At the r²SCAN+U level, orthorhombic Mn2Y3As2F7 (space group #71) shows a ρ_calc of 4.74 g/cm3.
At the PBE level, rhombohedral InCdPt (space group #166) shows a ρ_calc of 10.39 g/cm3, a decomposition energy ΔE_d (compound minus competing phases) of 31 meV atom⁻¹, a cohesive energy E_c of 3.23 eV atom⁻¹ and a D(E_F) of 0.42 per eV per atom.
According to r²SCAN+rVV10, tetragonal ReF5 (space group #87) has a ρ_calc of 6.02 g/cm3, a decomposition energy ΔE_d (compound minus competing phases) of -4 meV atom⁻¹ and a cohesive energy E_c of 4.37 eV atom⁻¹.
At the r²SCAN+U level, rhombohedral Cr3InCa2O8 (space group #166) shows a ρ_calc of 4.60 g/cm3 and a decomposition energy ΔE_d (compound minus competing phases) of 74 meV atom⁻¹.
According to r²SCAN+U, tetragonal Mn4Rb8F19 (space group #99) has a ρ_calc of 3.58 g/cm3 and a decomposition energy ΔE_d (compound minus competing phases) of 27 meV atom⁻¹.
According to r²SCAN, tetragonal Zn2Mg7Y7La4 (space group #99) (spin-paired calculation) has a ρ_calc of 4.33 g/cm3, a cohesive energy E_c of 3.12 eV atom⁻¹ and a D(E_F) of 1.14 per eV per atom.
At the PBE level, hexagonal Bi3SrCs2 (space group #194) shows a ρ_calc of 6.50 g/cm3, a decomposition energy ΔE_d (compound minus competing phases) of 57 meV atom⁻¹, a cohesive energy E_c of 2.26 eV atom⁻¹ and a D(E_F) of 0.36 per eV per atom.
According to r²SCAN+rVV10, triclinic TlBCl4 (space group #2) has a ρ_calc of 3.70 g/cm3, a decomposition energy ΔE_d (compound minus competing phases) of 61 meV atom⁻¹ and a cohesive energy E_c of 3.48 eV atom⁻¹.
At the r²SCAN level, cubic YC (space group #225) shows a ρ_calc of 5.09 g/cm3, a decomposition energy ΔE_d (compound minus competing phases) of 379 meV atom⁻¹, a cohesive energy E_c of 5.95 eV atom⁻¹ and a D(E_F) of 0.79 per eV per atom.
At the r²SCAN level, monoclinic ordered AgTe0.25Se0.25S1.5 (space group #8) shows a ρ_calc of 4.96 g/cm3 and a cohesive energy E_c of 2.87 eV atom⁻¹.
At the r²SCAN+U level, monoclinic CoNaRbO3 (space group #11) shows a ρ_calc of 3.62 g/cm3.
According to r²SCAN+rVV10, trigonal Pd2BiTe3 (space group #156) has a ρ_calc of 8.95 g/cm3, a decomposition energy ΔE_d (compound minus competing phases) of 27 meV atom⁻¹, a cohesive energy E_c of 3.49 eV atom⁻¹ and a D(E_F) of 0.38 per eV per atom.
At the r²SCAN+D4 level, orthorhombic ScOBr (space group #59) shows a ρ_calc of 3.83 g/cm3 and a decomposition energy ΔE_d (compound minus competing phases) of -32 meV atom⁻¹.
At the r²SCAN level, orthorhombic NbPSe (space group #71) shows a ρ_calc of 6.38 g/cm3, a decomposition energy ΔE_d (compound minus competing phases) of 57 meV atom⁻¹, a cohesive energy E_c of 4.95 eV atom⁻¹ and a D(E_F) of 0.35 per eV per atom.
According to r²SCAN, cubic CuFe2Ge (space group #216) has a ρ_calc of 8.38 g/cm3, a decomposition energy ΔE_d (compound minus competing phases) of 124 meV atom⁻¹, a cohesive energy E_c of 4.20 eV atom⁻¹ and a D(E_F) of 0.50 per eV per atom.
According to PBE, orthorhombic NiTh (space group #62) has a ρ_calc of 11.16 g/cm3, a decomposition energy ΔE_d (compound minus competing phases) of 6 meV atom⁻¹, a cohesive energy E_c of 5.96 eV atom⁻¹ and a D(E_F) of 0.99 per eV per atom.